lithium metaborate (space group #14) by an optimally tuned hybrid (PBE-based) → calculated optimally tuned hybrid-functional separation between the lowest direct gap and the fundamental gap 0.00 eV, optimally tuned short-range exact-exchange fraction 38.8 %, Wannier spread Ω of the orbital used for tuning 0.92 Å²
silicon(IV) oxide (space group #72) by HSE06 hybrid DFT → high-frequency dielectric constant 2.30, refractive index n 1.52, n_max − n_min 0.010, below-bandgap Fresnel reflectance 0.042, αel 2.81 Å³ per formula unit; vs experimental value: SiO2 (amorphous, fused silica): refractive index 1.55 (at 200 nm); SiO2 (quartz, P3121): size of the birefringence 0.009 (approximate value); SiO2 (α-quartz, P3121): electronic permittivity 2.4